First-principles data

TlBiCoCl6 (P312) / r2SCAN+U+rVV10 / E_form -1.1 eV/atom
huebnerite WMnO₄ / MS2 / E_form -2.1 eV/atom; vs experiment: formation enthalpy -1305 kJ/mol (monoclinic, 298 K)
BiK₂Cs (Immm, #71) / DFT-HSE06 / E_form -0.4 eV/atom
Ba₂SnO₈H₈ (P2₁/c, #14) / DFT-r2SCAN / E_form -1.7 eV/atom
Nb4SnB2S (P-6m2) / DFT-r2SCAN / E_form -0.8 eV/atom
Cr₂ScLiO₈ (I4̄m2, #119) / DFT-r2SCAN / E_form -2.3 eV/atom
Fe₃O₈ (R3̄m, #166) / DFT-HSE06 / E_form -0.8 eV/atom
Na2SO3 (P-3) / BEEF-vdW, with its ensemble's spread / E_form -1.7 eV/atom; vs experiment: formation enthalpy -1090 kJ/mol (trigonal, 298 K)
Ni₆CuW (P4/mmm, #123) / PET-OMat-S (machine-learned potential) / E_form -0.1 eV/atom
C₄H₁₀Cl₂FeN₂ (C2/c, #15) / r2SCAN+rVV10 / E_form -0.3 eV/atom
BiₓEu₁₋ₓVO₄ (x = 0.5) (I4₁/amd, #141), chemically disordered alloy / DFT-r2SCAN / E_form -2.5 eV/atom
NiPtIr₂Si₄ (Amm2, #38) / PET-OMat-S (machine-learned potential) / E_form -0.5 eV/atom
Zn₂HgSe₃ (Cc, #9) / DFT-PBEsol / E_form -0.5 eV/atom
Cd2HgS2Te (I-4m2) / SevenNet-l3i5 (machine-learned potential) / E_form -0.4 eV/atom
Ca3C3Cl2 (Cmcm) / DFT-r2SCAN / E_form -1.3 eV/atom
AgPdSc (Cmcm, #63) / DFT-r2SCAN / E_form -0.6 eV/atom